{"compound": "TiRh₂Al", "space_group": "P4/mmm", "method": "r²SCAN", "volume of the conventional unit cell (Z = 1) [Å³]": 56.40}
{"compound": "MgCdZn₂O₄", "space_group": "Pm", "method": "SevenNet-l3i5 (machine-learned potential)", "cell volume [Å³]": 107.5, "number of atoms in the cell": 8}
{"compound": "TeSe₅", "space_group": "C2", "method": "PET-OMAD-S (machine-learned potential)", "unit cell volume (Z = 2) [Å³]": 303.2}
{"compound": "In₈Ga₁₆Al₇SbO₄₈", "space_group": "C2", "method": "r2SCANh", "volume of the conventional unit cell [Å³]": 1784, "number of formula units Z": 2, "volume per atom [Å³]": 11.15}
{"compound": "KAlS2", "space_group": "C2/c", "method": "PET-OMAD-S (machine-learned potential)", "volume of the unit cell [Å³]": 417.4, "number of atoms in the cell": 16}
{"compound": "Co₅Al", "space_group": "P-62m", "method": "PET-OMat-S (machine-learned potential)", "unit-cell volume (Z = 1) [Å³]": 67.00}
{"compound": "SrSnTe₂", "space_group": "Cm", "method": "GGA-PBEsol", "volume of the conventional unit cell (8 atoms) [Å³]": 274.6}
{"compound": "AuO", "space_group": "P4₂/mmc", "method": "DFT-LDA", "cell volume [Å³]": 57.58, "number of formula units Z": 2}